Computed values

At the r2SCAN with spin–orbit coupling level, Fe2CoAl2B2 (No. 65) shows a magnetocrystalline anisotropy constant of 0.071 MJ/m³ and a MCA energy of 0.010 meV per magnetic atom.